With r2SCAN, we obtain for ScZrGa (I4mm) a lowest optical phonon at the zone centre (negative if imaginary) of 148.3 cm⁻¹.
With PBEsol, we obtain for BaFBr (P-6m2) a lowest optical phonon at the zone centre (negative if imaginary) of 84.51 cm⁻¹, a mean lattice thermal conductivity at 300 K of 1.995 W/(m K), a lattice thermal conductivity across the c axis at 300 K of 2.238 W/(m K), a lattice thermal conductivity along the c axis at 300 K of 1.510 W/(m K) and a mean lattice thermal conductivity at 300 K with a single isotope of each element of 2.004 W/(m K).
Calculations on Ta2WCu (Fm-3m) with r2SCAN yield a lowest optical phonon at the zone centre (negative if imaginary) of 135.5 cm⁻¹.
With r2SCAN, we obtain for Ga2Al2N3As (P3m1) ((0001) biaxial strain, ε = +1%) a lowest optical phonon at the zone centre (negative if imaginary) of 67.05 cm⁻¹.
Calculations on In3Ga3Sb2P4 (Cm) with PBEsol yield a lowest optical phonon at the zone centre (negative if imaginary) of 29.26 cm⁻¹.
With PBEsol, we obtain for ordered CsNa1.5Li0.5As0.5P0.5 (Pm) a lowest optical phonon at the zone centre (negative if imaginary) of 39.39 cm⁻¹.
Calculations on Pd2AsSe (P2_1/c) with PBEsol yield a lowest optical phonon at the zone centre (negative if imaginary) of 52.25 cm⁻¹.
Calculations on Zn4SeTe3 (P-4m2) with r2SCAN yield a lowest optical phonon at the zone centre (negative if imaginary) of 50.11 cm⁻¹, a mean lattice thermal conductivity at 300 K of 11.89 W/(m K), a lattice thermal conductivity across the c axis at 300 K of 12.41 W/(m K), a lattice thermal conductivity along the c axis at 300 K of 10.87 W/(m K) and a mean lattice thermal conductivity at 300 K with a single isotope of each element of 12.33 W/(m K).